Computed values

| Crystal | Space group | Theory | Result |
|---|---|---|---|
| V2AlC | R-3m | DFT (PBEsol) | elastic constant C13 96.40 GPa; elastic constant C33 329.1 GPa; elastic constant C44 34.11 GPa; Drude plasma energy (mean over directions) 3.807 eV; Drude plasma energy (in the basal plane) 3.800 eV; resistivity times mean free path, ρλ (mean over directions) 10.86 10⁻¹⁶ Ω m² |
| ZnAlBSe4 | I-4 | DFT (PBEsol) | elastic constant C13 47.99 GPa; elastic constant C33 76.89 GPa; elastic constant C44 43.37 GPa; Poisson's ratio (Hill average) 0.279; longitudinal speed of sound in a polycrystal 4.437 km/s; transverse speed of sound in a polycrystal 2.456 km/s |
| MoNiAu2 | P4mm | DFT (PBEsol) | elastic constant C13 170.0 GPa; elastic constant C33 255.7 GPa; elastic constant C44 64.63 GPa; Drude plasma energy (mean over directions) 5.212 eV; Drude plasma energy (in the basal plane) 5.525 eV; Drude plasma energy (along c) 4.519 eV |
| LiGaS2 | I-42d | DFT (PBEsol) | elastic constant C13 41.79 GPa; elastic constant C33 64.35 GPa; elastic constant C44 33.70 GPa; Poisson's ratio (Hill average) 0.303; longitudinal speed of sound in a polycrystal 5.058 km/s; transverse speed of sound in a polycrystal 2.691 km/s |